Calculated properties

CoNiAgAl3 (space group I4/mmm) (I4/mmm order with 80% unlike pairs) was studied in HSE (remark: doubtful: it includes the strain energy of another functional's geometry), where its energy relative to the I4/mmm order with 100% unlike pairs equals -9.640 meV/atom.